Calculated properties

Calculations on V3C2 [R-3c] with BLYP yield an enthalpy of formation of -0.55 eV per atom.
With r2SCAN, we obtain for CuZnS2 [I-42d] a smallest principal plasma frequency ħω_p of 3.43 eV, a ratio of the second-largest to the largest principal plasma energy of 0.87, a solar absorptance of a flat surface of 52 %, a visible light transmission (VLT) at 10 nm film thickness of 90 %, a localized surface plasmon resonance quality factor −ε1/ε2 at 633 nm of 0.04 and a 633 nm reflectivity of 18 %.
With r2SCAN, we obtain for Ti7Fe4Co2 [C2/m] (at 3 GPa) (remark: doubtful) a V/N of 13.7 Å3/atom.
Calculations on Gd3PdAl3Ge2 [P-62m] with r2SCAN yield a n(Gd 5d) per atom summed over filled states of 2.2, an occupied Gd 5d band center relative to the Fermi level of -2.68 eV, a n(Gd 4f) per atom summed over filled states of 7.0, an occupied Gd 4f band center relative to the Fermi level of -5.43 eV, a n(Pd 4d) per atom summed over filled states of 9.2 and an occupied Pd 4d band center relative to the Fermi level of -4.14 eV.
With r2SCAN, we obtain for SrYF5 [C2/c] a shear modulus G of 32 GPa and a Young's modulus of 85 GPa.
With r2SCAN, we obtain for Ti2Ru3As2 [R3m] (absolute temperature 300 K) a phonon frequency below which 50% of the heat is carried for a grain size of 100 nm of 112 cm⁻¹ and a phonon frequency below which 90% of the heat is carried for a grain size of 100 nm of 195 cm⁻¹.
With MS2, we obtain for MoRu7 [P-6m2] a net spin moment of 0.00 μB per atom.
Calculations on Ti2Pt2InSb [I-42d] with r2SCAN+SOC (remark: The undoped crystal's own electrons and holes change the coefficient by 10 μV/K or more up to 10¹⁸ per cm³ at 600 K and up to 10¹⁹ at 900 K, and the second set's often at heavier doping and lower temperature too. Those values hang on the gap, and on giving electrons and holes the same relaxation time) yield a Seebeck coefficient Sa of the undoped material at 600 K of -27 μV/K, a Seebeck coefficient Sa of the undoped material at 900 K of 30 μV/K, a thermoelectric power of the undoped crystal parallel to the c axis at 600 K of 210 μV/K and a thermoelectric power of the undoped crystal parallel to the c axis at 900 K of 186 μV/K.